r²SCAN gives tetragonal TiNbN2 [P4/mmm, tetragonal] a width of the transparency window above the lowest plasmon of 0.00 eV, a hyperbolic bandwidth of 0.00 eV, a CIELAB chroma of 12, a L* of 94, an a* (+ red, − green) of -2 and a b* of 12.